Computed values

optB88-vdW run on In2Ga2S3Se [R3m] finished: conventional cell volume (hexagonal axes, 24 atoms) = 616.0 Å³
r²SCAN+U+rVV10 run on triclinic Bi3NiO6 [P-1] finished: unit cell volume = 609.2 Å³, number of formula units Z = 4
r²SCAN run on cubic CoRh6Pd [Fm-3m] finished: unit cell volume (Z = 4) = 438.4 Å³
r²SCAN+rVV10 run on trigonal Pt2Se3Te [P3m1] finished: conventional cell volume (6 atoms) = 131.5 Å³, volume per atom = 21.92 Å³
SevenNet-0 (machine-learned potential) run on Gd3S2F4 [I4/mmm] finished: volume of the unit cell = 293.0 Å³, number of atoms in the cell = 18
r²SCAN run on tetragonal ScSb2S4I [P4/mmm] finished: unit cell volume = 253.2 Å³, number of formula units Z = 1, volume per atom = 31.66 Å³
r²SCAN+rVV10 run on monoclinic LaNi2Au3Sb4 [Pc] finished: cell volume V = 1688 Å³, number of atoms in the cell = 80, volume per atom = 21.10 Å³
SevenNet-0+D3(BJ) (machine-learned potential) run on orthorhombic BiSbTe3 [Pmn2_1] finished: volume of the unit cell (Z = 4) = 644.6 Å³, volume per atom = 32.23 Å³